Task: estimate the r2SCAN meta-GGA result for monoclinic IrLi3Mg2O6 (space group C2/m, No. 12).
Answer: conduction-band effective mass 3.00 m₀

Q: What does r²SCAN+U give for NaTiCl2F2 (space group C2/c)?
A: The conduction-band effective mass is 13.00 m₀.

Q: What does r2SCAN meta-GGA give for orthorhombic H2Li2SSe (space group Pmc21, No. 26)?
A: The conduction-band effective mass is 0.47 m₀.

Task: estimate the OFR2 result for orthorhombic Ca2CdO3 (space group Immm, No. 71).
Answer: conduction-band effective mass 0.34 m₀